At the PBEsol+U level, orthorhombic Ca3Ru2O7 (space group Cmc2_1, no. 36) shows a largest shear thickness coupling k2 of 0.5 %, a largest clamped film e31f of 0.41 C/m² and a largest harvesting figure of 0.9 GPa.

At the r²SCAN+U level, triclinic Ni2Mn3Fe(PO4)6 (space group P1, no. 1) shows an energy above hull of 31 meV/atom and a density of 3.61 g/cm³.

At the r²SCAN+rVV10 level, monoclinic CsTl3In2Cl6 (space group C2/m, no. 12) shows an energy above hull of 51 meV/atom, a cohesive energy of 3.06 eV/atom, a density of 5.64 g/cm³ and a formation energy with spin-orbit coupling of -1.265 eV/atom.

At the r2SCAN level, orthorhombic SrAg (space group Cmcm, no. 63) shows a wavelength (dip in reflectance) of 530 nm and a reflectance (dip in reflectance) of 58 %.

According to Meep, on r²SCAN+rVV10, tetragonal GdPdSi3 (space group I4mm, no. 107) has a wire-grid extinction ratio at 193 nm of 18.4 dB and a wire-grid transmittance at 193 nm of 30 %.

According to r²SCAN+rVV10, orthorhombic AlPS4 (space group I222, no. 23) has a gap slope with pressure of -213 meV/GPa, a calculated gap slope with log volume of 2.54 eV, a calculated least direct gap slope with log volume of 0.75 eV and a hydrostatic bulk modulus of 11.9 GPa.

At the LDA level, HfPd2In (space group Fm-3m) shows a volume of 16.7 Å³/atom.

At the r²SCAN+U shifted to the HSE06 gap level, monoclinic Cs2WBrF6 (space group C2/m, no. 12) shows a refractive index at long wavelengths of 1.61, an electronic permittivity of 2.61, a refractive index at 589 nm of 1.68, a birefringence at long wavelengths of 0.029, a birefringence at 589 nm of 0.043 and an onset of direct absorption at 1 per μm of 2.26 eV.

At the r²SCAN+rVV10 level, a-GaGeOx (Ga:Ge = 79:21) (remark: a learned potential made the glass) shows an electronic dielectric constant of 3.43 and a static dielectric constant of 11.6.

According to derived from HSE06, and from the Bethe-Salpeter equation (on r²SCAN's bands, from G0W0's gap), with any spin-orbit correction, Mg4Ta6O19 (space group I23) has a photon energy of the first bright exciton, with its try's spin-orbit shift of 4.37 eV.

According to r2SCAN, orthorhombic LaNi2In5 (space group Immm, no. 71) has a unscreened plasma energy of free electrons of 4.52 eV, a least unscreened plasma energy over polarisations of 3.93 eV, a lowest plasmon of 12.02 eV, a plasmonic quality −ε1/ε2 at 633 nm of 0.05, a sunlight absorbed by an opaque piece of 41 % and a daylight through a 10 nm film of 22 %.

At the LDA level, calcite-type FeBO3 (space group R-3c) shows a spin moment of Fe of 0.78 μB. When FeBO3 (R-3c) is measured, the ordered moment is 4.7 μB (for Fe, 77 K).